DFT results

Ca3STe2 (space group I4/mmm, #139) by DFT-LDA (remark: doubtful) => average electron effective mass 0.33 m_0